cesium vanadium nitride CsVN<sub>2</sub> (space group Cmce)
functional: DFT-r2SCAN
density: 4.28 g cm⁻³
E<sub>coh</sub> per atom: 4.67 eV per atom

Ba3Am2O5Te (space group Pmmm)
functional: DFT-r2SCAN
density: 7.46 g cm⁻³
formation energy ΔE<sub>cp</sub> relative to the most competing phases: 41 meV/atom
E<sub>coh</sub> per atom: 5.30 eV per atom